Simulation summary

crystal & functional & remark & static relative permittivity of the film normal to the interface \\
\hline
rhombohedral Ga2O3(01-12)/bcc Nb(100) interface & r²SCAN+rVV10 & carriers leaked into the film; this method missed its lab check & 13.6 \\
tetragonal ZrO2(001)/α-W(100) interface & r²SCAN+rVV10 & this method missed its lab check & 17.5 \\
P21/c HfO2(10-1) on Pm-3m NiAl(110) & r²SCAN+rVV10 & this method missed its lab check & 16.2 \\